First-principles data

DFT-r2SCAN run on orthorhombic Ca-Ni-Sn compound Ca₂NiSn₆ (Amm2) finished: interband ε2 (0.5 eV) = 51, interband ε2 (0.75 eV) = 35, interband ε2 (1 eV) = 35, interband ε2 (1.25 eV) = 28, interband ε2 (1.5 eV) = 21, interband ε2 (2 eV) = 19